When TlInI2 (space group Fm-3m) (carriers: electrons) is calculated with a calculation of masses (PBEsol's bands fitted to HSE06's, with spin-orbit coupling), the minimum vertical separation between the two lowest conduction bands near the CBM (HSE06) is 0.65 eV and the limited electron density-of-states effective mass (HSE06) is 0.26 mₑ.